1. AlFe2Hf [Fm-3m, no. 225], -2% uniaxial strain along [110]: PBEsol+DMFT electronic heat capacity coefficient 24.440 mJ/(mol K²)
2. Fe3ZnC [Pm-3m]: PBEsol+DMFT electronic heat capacity coefficient 87.00 mJ/(mol K²)
3. FeGa [Pm-3m, no. 221]: PBEsol+DMFT electronic heat capacity coefficient 14.518 mJ/(mol K²)
4. AlAuMn [P4/mmm, no. 123]: r2SCAN formation energy relative to the convex hull 99 meV atom⁻¹, cohesive energy 3.73 eV per atom, DOS at the Fermi level 0.34 per eV per atom, γ_band 2.37 mJ/(mol K²), D_calc 10.02 g/cm^3, heat of formation with spin-orbit effects included -0.329 eV per atom